DFT results

r²SCAN gives orthorhombic La$_3$Ni$_3$Cu (Cmcm, No. 63) an enthalpy of formation of -0.25 eV atom⁻¹.